Computed values

| Crystal | Symmetry | System | Theory | Remark | Formation energy per atom [eV atom⁻¹] | observed |
|---|---|---|---|---|---|---|
| CaIn2Bi2 | I4/mmm, No. 139 | - | r2SCAN+rVV10 | - | -0.3 | - |
| FeGaTeO6 | P-31c, No. 163 | - | r2SCAN+U | - | -1.6 | - |
| Na2LiPaSe4 | P2/m, No. 10 | - | r2SCAN+rVV10 | - | -1.5 | - |
| Sr3PtAu2 | Cmmm, No. 65 | - | r2SCAN | - | -0.8 | - |
| Sr3Ca12Ag | P4/mmm | - | r2SCAN | - | 0.0 | - |
| Cu6InGe | Pmm2, No. 25 | - | r2SCAN+rVV10 | - | 0.0 | - |
| SrAu2GeS2Se2 | P21212, No. 18 | - | r2SCAN | - | -0.8 | - |
| Ga3BNP3 | Amm2, No. 38 | - | PBEsol | - | -0.3 | - |
| LiZr2Pd2 | I4/mmm, No. 139 | - | r2SCAN | - | -0.6 | - |
| NiAu5 | Cmmm, No. 65 | - | r2SCAN-L | - | 0.1 | - |
| Mo2Re2H3 | P-3m1 | - | r2SCAN | - | 0.0 | - |
| MgCdSn2Sb4 | I-4 | - | SCAN+rVV10 | - | -0.1 | - |
| Cr2Mn | Cmcm, No. 63 | - | r2SCAN | - | 0.0 | - |
| LaFe2Al5 | Immm, No. 71 | - | r2SCAN | - | -0.3 | - |
| NbAl3 | Pm-3m | - | r2SCAN+rVV10 | - | -0.3 | NbAl3 (I4/mmm): formation enthalpy = -28.4 kcal/mol (298 K) |
| Ga6Al2Se5S3 | P3m1, No. 156 | - | vdW-DF | doubtful: it includes the strain energy of another functional's geometry | -0.7 | - |
| GeBiTe3 | P-31m, No. 162 | - | rVV10 | - | -0.1 | - |
| RbNa2(O2)2 | P1, No. 1 | - | r2SCAN | - | -1.0 | - |
| Ti2Si | Pnma, No. 62 | - | r2SCAN | - | -0.6 | - |
| GaNb3N6 | P-3m1 | - | r2SCAN | - | -0.6 | - |
| Rb3In2I5 | C2/m, No. 12 | - | r2SCAN+rVV10 | - | -1.2 | - |
| Pb3S2Se | Cmcm | - | SevenNet-l3i5 (machine-learned potential) | doubtful: it relaxed to a cell whose proportions differ from the given one's by over 8% | -0.5 | - |
| Hf3ZrIn2C2 | P-3m1 | P-3m1 order with 0% unlike pairs | r2SCAN | - | -0.9 | - |
| Ba4GaAl5WO16 | I-4m2, No. 119 | - | r2SCAN | - | -3.1 | - |
| HfNi3 | P63/mmc, No. 194 | - | r2SCAN | - | -0.5 | - |
| In4AlAs3Sb2 | Cm | - | LDA | doubtful: it includes the strain energy of another functional's geometry | -0.2 | - |
| MgCdSe2 | Pmn21 | - | r2SCAN+rVV10 | - | -1.1 | - |
| Nb10Ga7 | P-31m, No. 162 | - | r2SCAN+SOC | - | -0.4 | - |
| Cs2Pu2O7 | C2/m | - | r2SCAN | - | -2.6 | - |
| Sr2IrBiN | P4/mmm | - | r2SCAN+rVV10 | - | -0.8 | - |
| La3Ni4Ge4 | Immm | - | r2SCAN | - | -0.7 | - |
| magnesium indium sulfide | I-42m, No. 121 | - | LDA | - | -0.9 | - |